Computed values

Calculations on Gd5AgS8 [I-4] with DFT (r2SCAN) yield a hole mass (in the ab plane) of 0.93 m_e and a hole mass (along c) of 12 m_e.
Calculations on monoclinic In2HfBr2I4 [#12] (-1.5% biaxial strain in the (100) plane) with hybrid DFT (HSE06) yield a calculated smallest direct gap of 2.894 eV, a hole mass (harmonic mean over directions) of 0.752 m_e, an energy relative to the unstrained cell of 1.077 meV/atom and a mean in-plane stress, positive in tension of -0.297 GPa.
With DFT (r2SCAN), we obtain for the (11-23) surface of BaSr2PN [P63/mmc] (remark: perhaps lowered by a distortion) a surface energy of 0.65 J/m2.
With hybrid DFT (HSE06), we obtain for trigonal ordered Cs1.5K0.5MnCl4 [#164] a calculated least direct gap of 5.41 eV.
With r2SCAN+rVV10, we obtain for Ag2CdSnSe3S [Cm] a volume of 26.7 Å³/atom.
Calculations on tetragonal AuInSe2 [#113] with DFT (r2SCAN) yield a Frohlich mass (hole) of 1.6 m_e and a Frohlich mass (electron) of 0.61 m_e.
With DFT (r2SCAN), we obtain for Tc3Ti/ZrO2 (remark: a learned potential made the glass; this method failed a lab check: effective work function on HfO₂) an effective work function of 4.080 eV.
With r2SCAN+rVV10, we obtain for orthorhombic BiCu3O2(SeO3)2Cl [#59] a magnetisation of 0.16 T.
With DFT (r2SCAN), we obtain for tetragonal LaNiCuGe2 [#129] (remark: metallic, and in good metals electrons carry most of the heat) a bulk over shear modulus of 1.85, a longitudinal sound speed of 5.00 km/s, a transverse sound speed of 2.80 km/s, a mean sound speed of 3.12 km/s, a Debye temperature of 357 K and a minimum lattice thermal conductivity of 0.87 W/(m K).
Calculations on C14 NbCo2 [P63/mmc] with DFT (r2SCAN) yield a vibrational free energy (50 K) of 32 meV/atom, a vibrational free energy (100 K) of 29 meV/atom, a vibrational free energy (200 K) of 12 meV/atom, a vibrational free energy (298 K) of -16 meV/atom, a vibrational free energy (600 K) of -144 meV/atom and a vibrational free energy (1000 K) of -373 meV/atom.
With DFT (r2SCAN), we obtain for FeSi-type PdAl (110) a surface energy of 1.84 J/m2.
With DFT (LDA), we obtain for monoclinic SnReSe4 [#10] a net moment of 0.11 μB/atom.
With DFT (r2SCAN), we obtain for orthorhombic HfPd3In2 [#65] an electrons per atom (filled shells, Hf 5d) of 2.8, a band centre from the Fermi level (filled shells, Hf 5d) of -3.21 eV, an electrons per atom (filled shells, Pd 4d) of 9.3, a band centre from the Fermi level (filled shells, Pd 4d) of -3.69 eV, an electrons per atom (filled shells, In 5s) of 1.1 and a band centre from the Fermi level (filled shells, In 5s) of -6.50 eV.
With HSE06 with spin–orbit coupling, we obtain for holes in Mg2ZnCrN4 [I-42m] a highest power factor over relaxation time (300 K) of 32 ×10¹⁰ W/(m K² s), a highest power factor over relaxation time (600 K) of 62 ×10¹⁰ W/(m K² s) and a highest power factor over relaxation time (900 K) of 78 ×10¹⁰ W/(m K² s).
With DFT (r2SCAN), we obtain for cubic Mn (211) [#229] a surface energy of 1.74 J/m2.
Calculations on KTm2Cu3Se5 [Cmcm] with DFT (r2SCAN) yield a band centre from the valence band top (filled shells, Se 4p) of -3.32 eV.
Calculations on Fdd2 Ba3P4(100) with a Fm-3m Mg2Ge(110) overlayer, fit 2 with r2SCAN+rVV10 yield a shortest distance across of 2.45 Å.
With r2SCAN with HSE06 band edges, we obtain for a F atom occupying a Se lattice site (F(Se)) in rhombohedral ordered ZnSe0.75S0.25 [#160] (site 3a at 0 0 0.81, in the growth that favours it most) a formation energy with Fermi level at valence band top (charge +1) of -0.14 eV and a formation energy with Fermi level at valence band top (charge -1) of 3.67 eV.
Calculations on MgZnSi2As4 [I-4] with r2SCAN with spin–orbit coupling yield a undoped conductivity over relaxation time (a, 900 K) of 0.00093 ×10¹⁸ per Ω m s and a undoped conductivity over relaxation time (c, 900 K) of 0.00082 ×10¹⁸ per Ω m s.
With DFT (r2SCAN), we obtain for tetragonal Pd4Pt5Sn4 [#87] a states at the Fermi level per eV per atom of its element (Pd 4d) of 0.31, a states at the Fermi level per eV per atom of its element (Pt 5d) of 0.32, a states at the Fermi level per eV per atom of its element (Sn 5s) of 0.085 and a states at the Fermi level per eV per atom of its element (Sn 5p) of 0.32.
Calculations on MgZnF4 [Pnc2] with DFT (r2SCAN) yield a vibrational free energy (50 K) of 54 meV/atom, a vibrational free energy (100 K) of 53 meV/atom, a vibrational free energy (200 K) of 43 meV/atom, a vibrational free energy (298 K) of 25 meV/atom, a vibrational free energy (600 K) of -69 meV/atom and a vibrational free energy (1000 K) of -251 meV/atom.
With TM, we obtain for L12 Pd3Sn [#221] a calculated band gap of 0.00 eV.
With DFT (r2SCAN), we obtain for tetragonal Mg2HfFeRh4 [#123] a mean Bader charge (Mg) of 1.59 e, a mean Bader charge (Hf) of 1.63 e, a mean Bader charge (Fe) of 0.61 e and a mean Bader charge (Rh) of -1.35 e.
With PBEsol+D3(BJ), we obtain for LiGe2P3 [Cm] a density of states within about 0.4 eV of the Fermi level of 0.198 states/eV per atom.